The arsenic vacancy (V_As) in Zn2Sn2As3P (C2, no. 5) (Wyckoff position 2a (0, 0.77, 0)) was studied in r2SCAN+rVV10 with HSE06 band edges (remark: further charges may be stable), where its (-/0) defect level above the top of the valence band equals 0.70 eV and its (-/0) defect level below the bottom of the conduction band equals 0.27 eV.